compound; space group; case; theory; remark; result
KAu3SnSi2Te6; P312; -; G0W0 with spin-orbit coupling; -; calculated energy band gap 1.26 eV
Na3MoO3F3; R3; -; HSE06+BSE; -; "E_b^exc of the direct-exciton ground state 3.562 eV; energy of the lowest optically active exciton 3.648 eV"
I-42m Cu2WS4(001) on Pnma BaCO3(101); -; -; r2SCAN+rVV10; -; "ideal work of separation 0.26 J m⁻²; minimum distance across the interface d_min 3.00 Å; interface dipole Δ 0.14 eV"
YGa; Cmcm; -; vdW-DF-cx; -; net magnetization 0.00 Bohr magnetons per atom
ScGa5; Cmmm; -; r²SCAN; -; N(E_F) 0.48 per eV per atom
Nb4VO12; P1; -; r2SCAN+U; -; "C44 46.6 GPa; C55 49.5 GPa; C66 65.9 GPa; C14 10.3 GPa; C15 -4.0 GPa; C16 -3.3 GPa"
Cu5Ag; F-43m; -; WC; -; E_form 0.13 eV/atom
CaCo2In9; P6/mmm; Rh substituting for Co, 1 in 6; PBEsol; -; ΔE_sub -1.03 eV
A15 Ta3Au; -; -; r²SCAN; -; "tantalum 5d density of states at the Fermi energy per eV per tantalum atom 1.65; gold 5d density of states at the Fermi energy per eV per gold atom 0.32"
NbV2Ru3; P4/mmm; -; r²SCAN; -; net magnetization 0.00 Bohr magnetons per atom
InSe(0001) (P6_3/mmc) deposited on CrCl3(0001) (R-3); -; -; r2SCAN+rVV10; -; "ideal work of separation 0.197 J m⁻²; minimum distance across the interface d_min 3.51 Å; interface dipole Δ 0.0316 eV"
a-O66.67Sn33.33; -; carbon at the oxygen position (C_O), average over sites; HSE06; "this method missed its lab check; a learned potential made the glass"; "vertical charge transition level above the VBM, charge -2 to -1 1.91 eV; vertical transition level (-2 → -1), depth below the conduction band minimum 0.36 eV"
Mg2HgSe3; Cc; -; r2SCAN+rVV10 and r2SCAN; -; "highest electromechanical coupling k² in the thickness-shear mode 3.7 %; maximum effective transverse piezoelectric stress constant of a clamped thin film 0.31 C m⁻²; maximum piezoelectric energy-harvesting figure of merit (FOM) 1.1 GPa"
ZrPd6Zn5; Cmmm; -; r²SCAN; -; "elastic shear modulus 52.3 GPa; modulus of elasticity 141 GPa; transverse contraction ratio 0.35; crystallographic density D_x 9.95 g/cm³; B 158 GPa; universal anisotropy index A^U 0.95"
HfRu3C; Pm-3m; +1.6% biaxial strain in the (110) plane, other dimensions held; r²SCAN; -; "average nearest-neighbor distance 2.214 Å; shortest Hf–neighbor distance in the first coordination shell 2.870 Å; distance from Hf to its farthest first-shell neighbor 2.916 Å"
Zr2ON2; P1; terbium at the zirconium position (Tb_Zr), 1a position (0.79, 0.32, 0.04), optimal growth conditions for forming this defect; r2SCAN with HSE06 band edges; further charges may be stable; "defect formation energy ΔH_D,q (q = 0, E_F = E_V) 2.74 eV; defect formation energy ΔH_D,q (q = -1, E_F = E_V) 2.87 eV"